Calculated properties

formula	symmetry	method	electronic heat capacity coefficient γ_el (r2SCAN functional) [mJ/(mol K²)]
Na3PtH4	Pmmm	r2SCAN with the coupling to phonons	1.61
YMgRh4	F-43m	r2SCAN with the coupling to phonons	13.33